First-principles data

crystal  theory  remark  harmonic heat capacity (100 K) [J/(g K)]  harmonic heat capacity (150 K) [J/(g K)]  harmonic heat capacity (200 K) [J/(g K)]  harmonic heat capacity (250 K) [J/(g K)]  harmonic heat capacity (300 K) [J/(g K)]  harmonic heat capacity (400 K) [J/(g K)]
a-ITZO (In:Zn:Sn = 70:20:10)  r2SCAN+rVV10  a learned potential made the glass  0.173  0.250  0.307  0.349  0.378  0.414